Within DFT (LDA), indium bromide (InBr) (Cmcm) is found to have a cell volume V (Z = 4) of 232.8 Å³.

Within DFT (r2SCAN), P3TeO9 (Cc) is found to have a unit cell volume (Z = 4) of 722.3 Å³ and a volume per atom of 13.89 Å³.

Within DFT (r2SCAN), LiAlH4 (Pnc2) is found to have a unit cell volume of 100.4 Å³, a number of atoms in the cell of 12 and a volume per atom of 8.370 Å³.

Within r2SCAN-L, Hf2S (P63/mmc) is found to have a volume of the conventional unit cell of 115.9 Å³, a number of atoms in the cell of 6 and a volume per atom of 19.31 Å³.

BeHgSiSe4 (I-4) was studied in hybrid DFT (HSE06), where its cell volume V (Z = 2) equals 329.8 Å³.

Sr2Mg5Ag4 intermetallic (Immm) was studied in DFT (r2SCAN), where its unit cell volume equals 533.1 Å³, its number of formula units Z equals 2 and its volume per atom equals 24.23 Å³.

ScTiIrGa intermetallic (P4mm) was studied in DFT (LDA), where its volume of the unit cell equals 63.06 Å³, its number of atoms in the cell equals 4 and its volume per atom equals 15.77 Å³.

MoAu2 intermetallic (Cmcm) was studied in MACE-MPA-0 (machine-learned potential), where its volume of the unit cell equals 202.6 Å³, its number of formula units Z equals 4 and its volume per atom equals 16.88 Å³.

Within HSE06+D3, cyclododecasulfur (S) is found to have a volume of the conventional unit cell (24 atoms) of 597.6 Å³.

LaSeCl (Pnma) was studied in DFT (r2SCAN), where its conventional cell volume equals 304.7 Å³, its number of formula units Z equals 4 and its volume per atom equals 25.39 Å³.

Within PET-MAD-S 1.6 (machine-learned potential), Li4MgZnCd2As4 (I-42m) is found to have a unit-cell volume of 466.2 Å³ and a number of formula units Z of 2.

Within HISS, WPt3 intermetallic (I4/mmm) is found to have a unit cell volume of 119.1 Å³, a number of atoms in the cell of 8 and a volume per atom of 14.89 Å³.